Computed values

1. LaHf2Zn3In6 in C2/m: SOGGA volume of the unit cell (24 atoms) 492.9 Å³